Compound, Symmetry, Method, Remark, Result
GeSiC, No. 156, r²SCAN, -, unit cell volume 96.78 Å³; number of formula units Z 2
LiKO, No. 216, r²SCAN, -, unit cell volume (Z = 4) 195.6 Å³
FeLiF4, No. 65, PBE0, -, unit cell volume (12 atoms) 133.0 Å³
NiRu2Mo, No. 187, r2SCAN+rVV10, -, unit cell volume (Z = 1) 53.27 Å³; volume per atom 13.32 Å³
ZnNaRb2Cl5, No. 36, r2SCAN+rVV10, -, unit cell volume (36 atoms) 991.4 Å³
yttrium orthoferrite (YFeO3), No. 167, r²SCAN, -, "unit cell volume (hexagonal axes, Z = 6) 337.2 Å³; volume per atom 11.24 Å³"
MoN2F4, No. 2, r2SCAN+rVV10, -, unit cell volume (7 atoms) 109.6 Å³; volume per atom 15.66 Å³
PdRhHf4, No. 123, DFT-LDA, -, unit cell volume (6 atoms) 107.7 Å³
Ce3Na2RbS6, No. 12, HSE03, -, unit cell volume (24 atoms) 652.7 Å³
β-diniobium carbide, -, DFT-LDA, -, unit cell volume 121.9 Å³; number of atoms in the cell 9
D022 niobium trialuminide, -, GGA-PBEsol, -, unit cell volume 125.2 Å³; number of formula units Z 2
Ga4Co5Fe, No. 123, r²SCAN, -, unit cell volume 116.4 Å³; number of formula units Z 1; volume per atom 11.64 Å³
ordered Ta4Se0.5S0.5, No. 11, r²SCAN, -, unit cell volume (20 atoms) 362.8 Å³; volume per atom 18.14 Å³
Bi2RaO6, No. 12, r²SCAN, -, unit cell volume (18 atoms) 328.5 Å³
ordered Hf0.5Ti0.5N, No. 59, PET-OMAD-S (machine-learned potential), -, unit cell volume 83.35 Å³; number of atoms in the cell 8
GaAlSc4N6, No. 8, GGA-PBEsol, -, unit cell volume 295.3 Å³; number of atoms in the cell 24
LiPa3O8, P-6, r²SCAN, -, unit cell volume (12 atoms) 178.2 Å³
Pb2Sn2SeTe3, No. 65, TM, -, unit cell volume 500.5 Å³; number of formula units Z 2
BaCaP6, Cm, r2SCAN+rVV10, -, unit cell volume (16 atoms) 357.1 Å³
RuY2O5, No. 15, r²SCAN, -, unit cell volume (Z = 4) 472.3 Å³
zincblende gallium phosphide, No. 216, PET-OMAD-S (machine-learned potential), -, unit cell volume (Z = 4) 160.8 Å³; volume per atom 20.11 Å³
AgAuC2N2, No. 71, r²SCAN, -, unit cell volume (Z = 2) 205.3 Å³
FeScP, No. 11, r²SCAN, -, unit cell volume (18 atoms) 260.1 Å³
Ni4FeMn, No. 47, MEAM (force field), doubtful: it relaxed to a cell whose proportions differ from the given one's by over 8%, unit cell volume 68.38 Å³; number of formula units Z 1; volume per atom 11.40 Å³
Ni2Ta, No. 139, GGA-PBE, -, unit cell volume (Z = 2) 79.61 Å³
chalcopyrite magnesium germanium arsenide, -, r2SCAN+D3(BJ)-ATM, -, unit cell volume (Z = 4) 389.7 Å³
Fe3VAs4, No. 6, r²SCAN, -, unit cell volume (Z = 1) 117.4 Å³
InZnLaMg, No. 216, HSE, -, unit cell volume (16 atoms) 392.5 Å³; volume per atom 24.53 Å³
Ba3Mn2O3S4, P63, CHGNet 0.3.0 (machine-learned potential), -, unit cell volume (Z = 2) 542.4 Å³
PtSrBaBr, No. 11, MACE-MPA-0 (machine-learned potential), -, unit cell volume (Z = 2) 269.5 Å³; volume per atom 33.69 Å³
In2PtPd, No. 71, GGA-PBEsol, -, unit cell volume 138.0 Å³; number of atoms in the cell 8
RuPtP, Pnma, r²SCAN, -, unit cell volume 174.5 Å³; number of formula units Z 4